Computed values

compound; symmetry; theory; remark; result
Sc15W16MoN48; P1; r2SCAN; -; unit cell volume (80 atoms) 925.6 Å³
Al3B3N4Sb2; P3m1; PBE+D3(BJ); doubtful: the cell may not be fully relaxed; "unit cell volume (Z = 1) 227.1 Å³; volume per atom 18.93 Å³"
Ti4RuAlN2; P-6m2; r2SCAN; -; unit cell volume (8 atoms) 100.8 Å³
Cd2Re2O7; Fd-3m; PBEsol; -; "unit cell volume 1074 Å³; number of atoms in the cell 88"
K3Tl2InI6; Cm; WC; -; "unit cell volume 993.0 Å³; number of formula units Z 2; volume per atom 41.37 Å³"
TiCl3; Pnma; PBE; -; "unit cell volume 442.7 Å³; number of formula units Z 4"
LaNi4As2; P4_2/mnm; r2SCAN; -; "unit cell volume 207.9 Å³; number of atoms in the cell 14; volume per atom 14.85 Å³"
TaVS2; R-3m; SevenNet-l3i5 (machine-learned potential); doubtful: it relaxed to a cell whose proportions differ from the given one's by over 8%; "unit cell volume (hexagonal axes) 175.1 Å³; number of formula units Z 3; volume per atom 14.59 Å³"